{"formula": "intermetallic Fe7Mn3", "sg": "#156", "xc": "GGA-PBEsol", "volume of the unit cell [Å³]": 99.40, "number of atoms in the cell": 10}
{"formula": "CuIn", "sg": "P3m1", "xc": "GGA-PBEsol", "volume of the unit cell [Å³]": 71.76, "number of atoms in the cell": 4, "volume per atom [Å³]": 17.94}
{"formula": "C6H10Br2N2Pt", "sg": "#14", "xc": "rVV10", "volume of the unit cell [Å³]": 982.2, "number of atoms in the cell": 84, "volume per atom [Å³]": 11.69}
{"formula": "Cr2H5", "sg": "C2/c", "xc": "r²SCAN", "volume of the unit cell [Å³]": 214.5, "number of formula units Z": 4}
{"formula": "intermetallic Ce2MgNi2", "sg": "#127", "xc": "r²SCAN", "volume of the unit cell [Å³]": 203.5, "number of formula units Z": 2}
{"formula": "scandium gallium nitride Sc4GaN5", "sg": "#12", "xc": "PET-OMAD-S (machine-learned potential)", "volume of the unit cell (20 atoms) [Å³]": 216.3}
{"formula": "potassium silver telluride KAg3Te3", "sg": "#69", "xc": "r2SCAN+rVV10", "volume of the unit cell [Å³]": 1695, "number of atoms in the cell": 56, "volume per atom [Å³]": 30.26}
{"formula": "intermetallic ZrZnBi2", "sg": "#12", "xc": "r2SCAN+rVV10", "volume of the unit cell (Z = 40) [Å³]": 3827}
{"formula": "Zr4Se3S", "sg": "#5", "xc": "SevenNet-0+D3(BJ) (machine-learned potential)", "volume of the unit cell [Å³]": 307.1, "number of formula units Z": 2, "volume per atom [Å³]": 19.19}
{"formula": "W2HfS5Te", "sg": "#8", "xc": "rev-vdW-DF2", "volume of the unit cell [Å³]": 373.4, "number of atoms in the cell": 18}
{"formula": "VFeSb", "sg": "P63/mmc", "xc": "GGA-PBEsol", "volume of the unit cell (6 atoms) [Å³]": 84.67}
{"formula": "Al4PAsSb2", "sg": "#156", "xc": "HSE06", "volume of the unit cell [Å³]": 202.6, "number of formula units Z": 1}
{"formula": "La8CoNiRu2", "sg": "P2/m", "xc": "r²SCAN", "volume of the unit cell (12 atoms) [Å³]": 378.6, "volume per atom [Å³]": 31.55}
{"formula": "intermetallic LiNbPtHg", "sg": "#216", "xc": "rSCAN", "volume of the unit cell [Å³]": 258.4, "number of formula units Z": 4}
{"formula": "titanium carbide TiC", "sg": "#187", "xc": "GGA-PBEsol", "volume of the unit cell [Å³]": 21.04, "number of atoms in the cell": 2, "volume per atom [Å³]": 10.52}
{"formula": "strontium chromium ruthenium oxide Sr2CrRuO6", "sg": "#123", "xc": "r²SCAN", "volume of the unit cell [Å³]": 117.3, "number of atoms in the cell": 10, "volume per atom [Å³]": 11.73}